DFT results

Mo2S3 [P21/m] / r2SCAN / magnetic moment per formula unit 0.17 μB
NaMgNbO4 [C2] / r2SCAN / net moment 0.00 μB/formula unit
LiH [F-43m] / HSEsol / magnetic moment 0.00 μB per formula unit
HfZr3O [Pm-3m] / r2SCAN / total magnetic moment per formula unit 0.00 μB
TlPS3 [Immm] / r2SCAN+rVV10 / net moment 0.00 μB/formula unit
Mn3Pt4Ni4 [Immm] / PBEsol (remark: another spin order may be lower) / net moment per formula unit 9.44 μB
PbIBr [Pmn21] / rev-vdW-DF2 / net magnetic moment 0.00 μB per formula unit
Gd3Te2Se [P-3m1] / LDA (VWN) (remark: not the ground state) / total magnetic moment per formula unit 20.31 μ_B
cubic double perovskite Sr2NiWO6 / HSE06 (remark: other calculations of this phase find no net moment) / magnetic moment per formula unit 2.0 μB
SiO2 [Ia-3d] / r2SCAN0 / net moment 0.00 μB/formula unit
LaRhSn [P-62m] / r2SCAN / magnetic moment 0.00 μB per formula unit
TaNb5C4 [C2/m] / r2SCAN / total magnetic moment per formula unit 0.00 μB
Ir2Pt2B [P3m1] / r2SCAN / total magnetic moment per formula unit 0.00 μ_B
NaCuIn2S4 [I-42m] / r2SCAN / total magnetic moment 0.00 μB per formula unit
CaHf2O5 [P21/c] / r2SCAN / net magnetic moment 0.00 μB per formula unit
chalcopyrite BeSiP2 / LAK / magnetic moment per formula unit 0.00 μB
BeTiBO4 [Pnma] / r2SCAN (remark: the magnetic order is undecided) / total magnetic moment 1.00 μB per formula unit
Ta4CN3 [C2] / r2SCAN / total magnetic moment per formula unit 0.00 μ_B
Y2PdMn3Ga4 [P-4m2] / HSE06 (remark: another spin order may be lower) / magnetic moment per formula unit 12.33 μB
Li2Fe3TeO8 [P63mc] / PBEsol (remark: another spin order may be lower) / total spin moment 12.42 μB per formula unit
Ti6Pd5Sb [Cmmm] / r2SCAN / magnetic moment per formula unit 0.00 μB
Pb2MgCl6 [P-3] / r2SCAN+rVV10 / total magnetic moment per formula unit 0.00 μB
V2O5 [Cc] / r2SCAN+rVV10 / total magnetic moment per formula unit 0.00 μB
HfRh2Fe [P4/mmm] / PBEsol (remark: not the ground state) / total magnetic moment per formula unit 3.38 μ_B